{"compound": "Na3Ca2US6", "space_group": "C2/m", "method": "r²SCAN shifted to the HSE06 gap", "refractive index at long wavelengths": 2.12, "electronic permittivity": 4.50, "refractive index at 589 nm": 2.21, "birefringence at long wavelengths": 0.071, "birefringence at 589 nm": 0.085, "Abbe number": 16}
{"compound": "HfSnF6", "space_group": "C2/m", "method": "r²SCAN shifted to the HSE06 gap", "refractive index at long wavelengths": 1.53, "electronic permittivity": 2.33, "refractive index at 589 nm": 1.55, "birefringence at long wavelengths": 0.001, "birefringence at 589 nm": 0.001, "Abbe number": 35}
{"compound": "Np3S5", "space_group": "Pnma", "method": "r²SCAN shifted to the HSE06 gap", "refractive index at long wavelengths": 3.09, "electronic permittivity": 9.55, "refractive index at 589 nm": 3.01, "birefringence at long wavelengths": 0.189, "birefringence at 589 nm": 0.208, "onset of direct absorption at 1 per μm [eV]": 1.17}
{"compound": "NaCu2TaSe4", "space_group": "P-42m", "method": "r²SCAN+rVV10 shifted to the HSE06 gap", "refractive index at long wavelengths": 2.30, "electronic permittivity": 5.31, "refractive index at 589 nm": 2.48, "birefringence at long wavelengths": 0.210, "birefringence at 589 nm": 0.277, "onset of direct absorption at 1 per μm [eV]": 2.91}
{"compound": "AgIn2F7", "space_group": "R-3m", "method": "r²SCAN shifted to the HSE06 gap", "refractive index at long wavelengths": 1.59, "electronic permittivity": 2.52, "refractive index at 589 nm": 1.60, "birefringence at long wavelengths": 0.008, "birefringence at 589 nm": 0.008, "onset of direct absorption at 1 per μm [eV]": 3.74}
{"compound": "Ba3AgNb2O9", "space_group": "C2/m", "method": "r²SCAN shifted to the HSE06 gap", "refractive index at long wavelengths": 2.25, "electronic permittivity": 5.06, "refractive index at 589 nm": 2.59, "birefringence at long wavelengths": 0.266, "birefringence at 589 nm": 0.832, "onset of direct absorption at 1 per μm [eV]": 2.26}
{"compound": "CeOF2", "space_group": "P4/mmm", "method": "r²SCAN shifted to the HSE06 gap", "refractive index at long wavelengths": 1.65, "electronic permittivity": 2.72, "refractive index at 589 nm": 1.69, "birefringence at long wavelengths": 0.461, "birefringence at 589 nm": 0.512, "Abbe number": 25}
{"compound": "Na10EuSn12", "space_group": "I-43m", "method": "r²SCAN shifted to the HSE06 gap", "refractive index at long wavelengths": 3.63, "electronic permittivity": 13.2, "refractive index at 589 nm": 4.42, "onset of direct absorption at 1 per μm [eV]": 1.08, "computed onset above band gap [eV]": 0.06, "onset of direct absorption at 10 per μm [eV]": 1.68}